{"compound": "Au3BiSe4", "space_group": "I-42m", "method": "PET-OMat-S (machine-learned potential)", "unit cell volume [Å³]": 459.4, "number of formula units Z": 2}
{"compound": "Cs3LaY2S6", "space_group": "Cm", "method": "PET-OMat-S (machine-learned potential)", "unit cell volume (24 atoms) [Å³]": 736.2}
{"compound": "SrCa3Zn4O8", "space_group": "Pm", "method": "rigid-ion Morse (force field)", "unit cell volume (16 atoms) [Å³]": 200.2}
{"compound": "BaZn2Si", "space_group": "R3m", "method": "r2SCAN", "unit cell volume (hexagonal axes, Z = 3) [Å³]": 286.2, "volume per atom [Å³]": 23.85}
{"compound": "AgSbOS", "space_group": "P21", "method": "r2SCAN", "unit cell volume (Z = 4) [Å³]": 345.6, "volume per atom [Å³]": 21.60}
{"compound": "MgPtP", "space_group": "P-6m2", "method": "TM", "unit cell volume [Å³]": 49.17, "number of formula units Z": 1}
{"compound": "Ca3NiPd8", "space_group": "R-3m", "method": "r2SCAN", "unit cell volume (hexagonal axes) [Å³]": 643.0, "number of atoms in the cell": 36}
{"compound": "TiW2Cu2", "space_group": "P4/nmm", "method": "PBE", "unit cell volume (10 atoms) [Å³]": 146.3, "volume per atom [Å³]": 14.63}
{"compound": "HfSeTe", "space_group": "P3m1", "method": "optB88-vdW", "unit cell volume [Å³]": 86.21, "number of formula units Z": 1}
{"compound": "PtSn4", "space_group": "Ccce", "method": "SevenNet-0 (machine-learned potential)", "unit cell volume [Å³]": 496.2, "number of atoms in the cell": 20}
{"compound": "Ga2Hf2O7", "space_group": "C2/m", "method": "PBEsol", "unit cell volume (22 atoms) [Å³]": 270.4, "volume per atom [Å³]": 12.29}
{"compound": "Nb3TaO8", "space_group": "C222", "method": "PBEsol", "unit cell volume [Å³]": 281.2, "number of formula units Z": 2, "volume per atom [Å³]": 11.72}
{"compound": "GaAl2PN2", "space_group": "P3m1", "method": "LDA", "unit cell volume [Å³]": 80.77, "number of atoms in the cell": 6}
{"compound": "LuBiO4", "space_group": "I41/a", "method": "PBEsol", "unit cell volume [Å³]": 301.6, "number of formula units Z": 4, "volume per atom [Å³]": 12.57}
{"compound": "Li2PtAu", "space_group": "P4/mmm", "method": "PBEsol", "unit cell volume [Å³]": 55.28, "number of formula units Z": 1}
{"compound": "Ta4Si3Ge", "space_group": "Pmmm", "method": "PBE", "unit cell volume [Å³]": 128.4, "number of formula units Z": 1, "volume per atom [Å³]": 16.05}
{"compound": "Al7As4Sb3", "space_group": "R3m", "method": "PET-OMAD-S (machine-learned potential)", "unit cell volume (hexagonal axes) [Å³]": 1069, "number of formula units Z": 3}
{"compound": "WRu3", "space_group": "Pmmn", "method": "MACE-MPA-0 (machine-learned potential)", "unit cell volume (Z = 2) [Å³]": 115.8}
{"compound": "CaVO2", "space_group": "R-3m", "method": "r2SCAN+U", "unit cell volume (hexagonal axes, 12 atoms) [Å³]": 139.3}
{"compound": "Ta2VRe2", "space_group": "P4/mmm", "method": "r2SCAN", "unit cell volume [Å³]": 155.9, "number of atoms in the cell": 10}
{"compound": "CoCu11", "space_group": "C2/m", "method": "PBEsol", "unit cell volume [Å³]": 269.4, "number of formula units Z": 2}
{"compound": "PdHg3", "space_group": "Cmcm", "method": "r2SCAN", "unit cell volume [Å³]": 353.3, "number of atoms in the cell": 16, "volume per atom [Å³]": 22.08}
{"compound": "HfBi2", "space_group": "P-3m1", "method": "r2SCAN+D4", "unit cell volume (Z = 1) [Å³]": 86.58}
{"compound": "NbVW2", "space_group": "P4/mmm", "method": "PBEsol", "unit cell volume (4 atoms) [Å³]": 61.36}